We ran HSE06 on ScNi₄Zn (space group F4̄3m) (under biaxial strain of -0.75% in the (001) plane) and found that its calculated band gap is 0.00 eV.
We ran r2SCAN on the (100) surface of Pt2Ge3 (space group Pnma) (ending in half a plane of Pt over Ge, Ge and Pt) and found that its work function is 4.59 eV.
We ran r2SCAN on YZr3Rh4 (space group R-3m) and found that its permittivity at 633 nm (ε1) is 0.15 and its permittivity at 633 nm (ε2) is 18.
We ran r²SCAN with HSE06 band edges on an aluminum vacancy in mullite-type Bi₂Al₄O₉ (on the 4e position, fractional coordinates 0, 0, 0.26) (remark: further charges may be stable) and found that its transition level above valence band (-2/-3) is 2.20 eV and its transition level below conduction band (-2/-3) is 1.90 eV.
We ran r²SCAN+U on AgVF₅ (space group C2/c) and found that its energy above hull is 0.0 meV/atom and its density is 4.16 g/cm³.
We ran r²SCAN+rVV10 on K₃Y₃SnS₈ (space group R3̄m) and found that its energy of formation is -1.84 eV/atom.
We ran r²SCAN+D3(BJ) on a sheet of ZrSeHI (bilayer, one layer rotated by 180°, Se directly above I) and found that its binding energy of the two layers is 0.226 J/m².
When MgSn (space group C2/m) is calculated with r2SCAN, the states at the Fermi level is 0.37 per eV per atom.
When CaRhAlSi₂ (space group I4̄m2) is calculated with LAK, the energy of formation is -0.64 eV/atom.
We ran r²SCAN+rVV10 on TaN(101̄0) (P6̄2m) grown on rhombohedral GaF₃(011̄2) and found that its shortest distance across is 2.06 Å and its interface dipole is -2.32 eV.
We ran r2SCAN on Ba8AgSn2 (space group C2/m) and found that its states at the Fermi level is 0.36 per eV per atom.
When Y6ScAlN8 (space group P2/m) is calculated with evGW@r²SCAN, the onset of strong absorption (10 per μm) is 1.826 eV, the reflectance at 589 nm is 28.66 %, the refractive index at 589 nm is 3.111, the extinction coefficient at 589 nm is 0.737, the refractive index at 193 nm is 2.578 and the extinction coefficient at 193 nm is 1.193.
We ran r2SCAN on helium at an interstitial site in TaPd₈ (space group I4/mmm) (remark: in a cell of 18 atoms) and found that its binding energy of one added He atom is -3.37 eV and its volume that one added He atom takes up is 12.7 Å³.
We ran r²SCAN+U on LaCoRuO₆ (space group P312) (remark: has imaginary modes) and found that its most imaginary phonon frequency is -25 cm-1.
When KInBr4 (space group Pnna) is calculated with r²SCAN and r²SCAN+rVV10, the electronic permittivity is 3.04, the ionic permittivity is 2.46, the refractive index is 1.74, the birefringence is 0.015, the reflectance below the gap is 0.074 and the electronic polarisability is 20.0 Å³ per formula unit.
When TiRuCoCu (space group Pmmm) is calculated with PBEsol, the calculated band gap is 0.00 eV.
When a neutral lanthanum vacancy in m-lanthanum niobate (at the La-rich extreme) is calculated with r2SCAN, the defect formation energy is 14.34 eV.
We ran r2SCAN on BaPd₄As₃ (space group P4/mmm) and found that its resistivity times mean free path along worst axis is 67.7 ×10⁻¹⁶ Ω m².
We ran r²SCAN+rVV10 shifted to the HSE06 gap on Cs2NaTlCl4 (space group P2/m) and found that its refractive index at 589 nm (nearly perpendicular to the ab plane) is 1.75, its refractive index at 589 nm (along b) is 1.75 and its refractive index at 589 nm (at 9° from a) is 1.76.
We ran r²SCAN+rVV10 on Au₂RuF₈ (space group P1̄) and found that its log moment slope with log volume is 0.96 and its hydrostatic bulk modulus is 27.1 GPa.
When K2Ge2O5 (space group Pbcn) (no spin) is calculated with r²SCAN+U+rVV10, the volume is 17.4 Å³/atom.
When a bromine dopant on a selenium site in TmAgSe₂ (space group P2₁2₁2₁) (4a site, fractional coordinates 0.23, 0.58, 0.73, growth limit where the defect forms most readily) is calculated with r²SCAN with HSE06 band edges, the formation energy with Fermi level at valence band top (charge +1) is -0.06 eV, the formation energy with Fermi level at valence band top (charge 0) is 1.95 eV and the formation energy with Fermi level at valence band top (charge -1) is 4.40 eV.
We ran r²SCAN+D3(BJ) on C₁₃H₆Cl₂N₃O₂ (space group P2₁/c) (under biaxial strain of -1.5% in the (001) plane) and found that its calculated smallest direct gap is 0.855 eV.
We ran r²SCAN+rVV10 on CsLiSiP2 (space group C2/m) and found that its electron density of states mass is 1.4 m_e, its effective density of conduction states at 300 K is 3.9e+19 per cm³, its distance to the next conduction band is 0.50 eV, its hole mass is 0.71 m_e, its hole density of states mass is 1.8 m_e and its effective density of valence states at 300 K is 6.3e+19 per cm³.
When Sr₃Ca₅Te₈ (space group R3̄m) is calculated with HSE06, the electronic permittivity is 5.58, the refractive index is 2.36, the birefringence is 0.002, the reflectance below the gap is 0.164 and the electronic polarisability is 78.1 Å³ per formula unit.
We ran r2SCAN on Cs3ZnSn4 (space group Pmmn) and found that its volume is 43.1 Å³/atom.
We ran r2SCAN on a gallium dopant on a zinc site (5-fold site) in Ca₃Cu₃Zn₈ (space group C2/m) (1 of 16 replaced) and found that its substitution energy is -0.34 eV.
We ran HSE06 with r²SCAN's spin-orbit shift on Mo0.25W0.75Se2 on ZrNI and found that its calculated lower sheet's gap is 1.17 eV and its calculated upper sheet's gap is 1.74 eV.
We ran r²SCAN with spin–orbit coupling on holes in Sr₃MgPtO₆ (space group R3̄c) (remark: The holes are so heavy that they may hop rather than move in bands, which the calculation assumes) and found that its Seebeck coefficient at 600 K (doping 1e+18 per cm³) is 784 μV/K, its Seebeck coefficient at 600 K (doping 1e+19 per cm³) is 586 μV/K, its Seebeck coefficient at 600 K (doping 1e+20 per cm³) is 387 μV/K and its Seebeck coefficient at 600 K (doping 1e+21 per cm³) is 184 μV/K.
When Nb₅V₂Mo₅ (space group C2/m) is calculated with r2SCAN, the absorption of a small sphere in water (400 to 700 nm) is 11 μm²/μm³ and the absorption of a small sphere in water (700 to 1350 nm) is 3.7 μm²/μm³.
We ran r2SCAN on W₂AlGeSi₂ (space group Aem2) and found that its density is 10.20 g/cm³, its cohesive energy is 5.62 eV/atom and its states at Fermi level is 0.297 per eV per atom.
We ran r²SCAN+rVV10 on BiSbTe3 (space group P21/m) (at 300 K) and found that its frequency below which heat is carried in 100 nm grains (50%) is 25 cm-1 and its frequency below which heat is carried in 100 nm grains (90%) is 102 cm-1.